Computed values

r²SCAN+U run on BaNiO4Ti (space group I4/mmm) finished: magnetic moment per formula unit = 0.00 μB
r2SCAN run on TiCuSi (space group P-62m) finished: magnetic moment per formula unit = 0.00 μB
HSE06 run on La2LuO6Sc (space group P21/c) finished: magnetic moment per formula unit = 0.00 μB
r2SCAN run on As4CaCo3Rh3 (space group P-6m2) finished: magnetic moment = 0.00 μB per formula unit